Simulation summary

MgHgSn2P4 in #82
functional: DFT (r2SCAN)
total magnetic moment per formula unit: 0.00 μB

Gd3Pd7P4 in #12
functional: DFT (r2SCAN)
remark: the magnetic order is undecided
net moment: 0.00 μB/formula unit

ScCo2Sn in #139
functional: DFT (r2SCAN)
magnetic moment per formula unit: 1.06 μB

Mn3CoNi3Sn in #25
functional: DFT (PBE)
magnetic moment: 13.65 μB per formula unit

AgCrSSe in R3m
functional: LDA+U
remark: another spin order may be lower
total spin moment: 3.0 μB per formula unit

Na2VOF5 in #144
functional: PBE+U
magnetic moment: 0.00 μB per formula unit

ZrMoS2Te2 in P-6m2
functional: DFT (LDA)
total magnetic moment per formula unit: 0.00 μB

Ba2MgMoO6 in #225
functional: r2SCAN+U
net moment: 0.00 μB/formula unit

CsNa5As2 in #156
functional: r2SCAN+rVV10
magnetic moment per formula unit: 0.00 μB

TiTaSi in #139
functional: DFT (r2SCAN)
magnetic moment per formula unit: 0.00 μB

CaAg2WS4 in #2
functional: DFT (r2SCAN)
total spin moment: 0.00 μB/formula unit

RuCu3Si3 in #12
functional: DFT (r2SCAN)
total spin moment per formula unit: 0.00 μB

CdZn9 in #187
functional: DFT (r2SCAN)
net moment: 0.00 μB/formula unit

strontium hexafluoroplumbate (SrPbF6) in #132
functional: DFT (r2SCAN)
total magnetic moment: 0.00 μB per formula unit

KNiSn2O6 in C2/m
functional: DFT (r2SCAN)
remark: the magnetic order is undecided
magnetic moment per formula unit: 1.0 μB

La2UBi3 in #12
functional: DFT (PBE)
total magnetic moment: 0.00 μB per formula unit

Co2RhCl6 in #58
functional: r2SCAN+rVV10
magnetic moment: 0.00 μB per formula unit

CsTaTe3 in #194
functional: r2SCAN+rVV10
net magnetic moment: 0.00 μB/formula unit

VCuTe2 in P21/m
functional: hybrid DFT (HSE06)
net magnetic moment: 2.02 μB per formula unit

Gd2SbO2 in I4/mmm
functional: OFR2
remark: other calculations of this phase find no net moment
magnetic moment: 13.95 μB/formula unit

VNbO4 in #65
functional: DFT (LDA)
remark: other calculations of this phase find no net moment
magnetic moment per formula unit: 1.78 μB

Mn5Ir2PtTe2 in #129
functional: DFT (r2SCAN)
magnetic moment: 0.00 μB per formula unit

Co3Al2Fe in P-3m1
functional: DFT (PBEsol)
total magnetic moment: 5.00 μB per formula unit

CaPdMn in #74
functional: hybrid DFT (HSE06)
remark: not the ground state
magnetic moment per formula unit: 4.16 μB

TaAl2B4 in #166
functional: DFT (r2SCAN)
net magnetic moment: 0.00 μB per formula unit

Cr3Si-type Nb3Sb
functional: DFT (r2SCAN)
total magnetic moment: 0.00 μB per formula unit

Rh2CoAl in #225
functional: DFT (PBEsol)
total magnetic moment per formula unit: 2.99 μB

CoCrO(AsO4) in #15
functional: PBE+U
total spin moment: 0.00 μB/formula unit

CrMn4C2 in #15
functional: DFT (r2SCAN)
total magnetic moment per formula unit: 1.11 μB

VCo2Si in Fm-3m
functional: WC
net magnetic moment: 2.72 μB/formula unit

zircon gadolinium vanadate
functional: PBE+U
remark: in its own antiferromagnetic order
magnetic moment: 0.00 μB per formula unit

CuAlF5 in P2/m
functional: DFT (r2SCAN)
magnetic moment per formula unit: 0.00 μB